Simulation summary

- palladium chromium selenide (Pd₂CrSe₆) (space group C2/m): r2SCAN+rVV10 Pd–Se nearest-neighbor distance 2.49 Å, Cr–Se nearest-neighbor distance 2.51 Å
- B₆Ba₂CdO₁₂ (space group R3̄), p-type carriers: HSE06 with spin–orbit coupling Seebeck coefficient at 300 K and a carrier concentration of 1e+18 cm⁻³ 725 uV/K, Seebeck coefficient at 300 K and a carrier concentration of 1e+19 cm⁻³ 527 uV/K, Seebeck coefficient at 300 K and a carrier concentration of 1e+20 cm⁻³ 329 uV/K, Seebeck coefficient at 300 K and a carrier concentration of 1e+21 cm⁻³ 134 uV/K